Formula	Symmetry	Theory	Remark	Result
amorphous Y41Zr38Hf21 oxide	-	r2SCAN+rVV10	a learned potential made the glass	high-frequency dielectric constant 4.27; relative permittivity ε_r (static) 20.5
Mg₂ZnSeS₂	Cmc2₁	DFT-r2SCAN	signs depend on the cell's orientation	electronic part of the linear electro-optic coefficient r42 0.43 pm/V; electronic part of the linear electro-optic coefficient r23 0.45 pm/V; electronic part of the linear electro-optic coefficient r51 0.37 pm/V; electronic part of the linear electro-optic coefficient r33 -0.69 pm/V; electronic part of the linear electro-optic coefficient r13 0.38 pm/V